Calculated properties

TlAlO2 in I-42d was studied in r2SCAN+rVV10, where its crystal density equals 7.31 g/cm³, its formation energy ΔEcp relative to the most competing phases equals 19 meV per atom and its atomisation energy per atom equals 5.29 eV/atom.
Within GGA-PBEsol, CsCl-type LuAu (remark: doubtful) is found to have an electron-phonon resistivity at 300 K of 18.6 μΩ·cm.
Within RPBE, α-Li2O is found to have a hole effective mass (harmonic mean over directions) of 1.379 m0.
Within r2SCAN+rVV10, Tl2CdBr4 (thallium cadmium bromide) in P21 is found to have a magnetic moment of 0.00 μB/atom.